Calculations on CdZn3S2Se2 (space group Cmm2) (on the lattice of PbZn3S2Se2) with r2SCAN yield a theoretical smallest direct gap of 1.201 eV.
With r2SCAN+U+rVV10, we obtain for NaTlMoBr6 (space group #163) an energy above hull of 26 meV/atom, a density of 4.90 g/cm³ and a formation energy with spin-orbit coupling of -0.994 eV/atom.